Calculated properties

Formula  Space group  Functional  Conventional cell volume (36 atoms) [Å³]  Volume per atom [Å³]
Tl<sub>2</sub>SnBr<sub>6</sub>  Fm-3m  r2SCAN  1175  32.65